Computed values

formula & symmetry & theory & result \\
\hline
hexagonal InSb2 & P6/mmm & LDA & unit cell volume (Z = 1) 80.00 Å³ \\
BaSc2Se4O12 & P-1 & MACE-MPA-0 (machine-learned potential) & unit cell volume 318.5 Å³; number of atoms in the cell 19; volume per atom 16.76 Å³ \\
rhombohedral Ga3BP4 & R3m & GFN1-xTB (tight binding) & unit cell volume (hexagonal axes) 479.1 Å³; number of atoms in the cell 24 \\
tetragonal TiRu2 & I4_1/amd & GGA-PBEsol & unit cell volume 337.1 Å³; number of atoms in the cell 24 \\
orthorhombic CaPt(CN)2 & Imma & GGA-PBE & unit cell volume (Z = 4) 405.4 Å³ \\
3C-SiC & F-43m & PET-OMat-S (machine-learned potential) & unit cell volume 83.82 Å³; number of atoms in the cell 8; volume per atom 10.48 Å³ \\
tetragonal RbFeF4 & P4/mbm & r²SCAN & unit cell volume 184.7 Å³; number of formula units Z 2; volume per atom 15.39 Å³ \\
orthorhombic SrMgAl & Pnma & r²SCAN & unit cell volume 346.3 Å³; number of formula units Z 4; volume per atom 28.86 Å³ \\
NbSiP & P4/nmm & r²SCAN & unit cell volume 91.14 Å³; number of atoms in the cell 6 \\
monoclinic Cu3SbTe4 & C2/m & GGA-PBEsol & unit cell volume (Z = 2) 364.9 Å³ \\
B1 RaSe & - & PET-MAD-S 1.6+D3(BJ) (machine-learned potential) & unit cell volume 319.8 Å³; number of atoms in the cell 8 \\
monoclinic ordered Hf0.5Ti0.5Se2 & Pc & r²SCAN & unit cell volume (12 atoms) 260.0 Å³; volume per atom 21.67 Å³ \\
α-quartz-type CO2 & - & r²SCAN & unit cell volume 64.45 Å³; number of formula units Z 3; volume per atom 7.161 Å³ \\
Sc4As3P & Pm-3m & GGA-PBEsol & unit cell volume 155.0 Å³; number of atoms in the cell 8 \\
orthorhombic GeSi2 & Imm2 & GFN1-xTB (tight binding) & unit cell volume (12 atoms) 272.9 Å³ \\
monoclinic SnPb5Se3TeS2 & Cm & GGA-PBEsol & unit cell volume 669.6 Å³; number of formula units Z 2 \\